Formula, Space group, Case, Functional, Remark, Result
LiMg3Hf4Co6, Pm, -, PET-OMat-S (machine-learned potential), without LO-TO splitting, maximum zone-center phonon frequency (no LO-TO splitting) 421 1/cm
tetragonal CuInPPd4, P4/mmm, -, DFT-r2SCAN, -, real relative permittivity (n² − k²) at 633 nm -2.0; dielectric loss factor ε″ at 633 nm wavelength 20
tetragonal Ir3TaTi4, I4/mmm, -, DFT-PBEsol, -, "frequency of the lowest Γ-point optical mode (negative values denote imaginary frequencies) 115.2 1/cm; ρ_ab (phonon-limited, 300 K) 28.06 μΩ cm; phonon-limited resistivity along the c axis at 300 K 37.04 μΩ cm; dimensionless electron–phonon coupling λ_el-ph 0.248; 300 K electron mean free path 8.866 nm"
orthorhombic O4SnSr2, Pbam, -, DFT-r2SCAN, -, average on-site force constant of Sr 147 N/m; average on-site force constant of Sn 359 N/m; average on-site force constant of O 155 N/m
SrCuP2O7, P21/c, at 600 K, DFT-r2SCAN, -, cutoff frequency for 50% of the phonon heat transport in 100 nm grains 59 1/cm; cutoff frequency for 90% of the phonon heat transport in 100 nm grains 219 1/cm
hexagonal AlB8TaZr2, P6/mmm, -, DFT-r2SCAN, -, DOS at the Fermi level 0.19 per eV per atom
monoclinic F8FeSb2, C2/m, -, r²SCAN+rVV10, -, largest local magnetic moment (spin contribution) 3.579 μB
usovite-type Ba2CaCoF14Fe2, -, -, r²SCAN+U, -, EFG V_zz (Ba) 5.66 ×10²¹ V/m²; η of the EFG at Ba 0.53; absolute value of the nuclear quadrupole coupling constant of barium 32.3 MHz; highest NQR transition frequency for Ba 16.9 MHz; EFG V_zz (Ca) -3.08 ×10²¹ V/m²; η of the EFG at Ca 0.95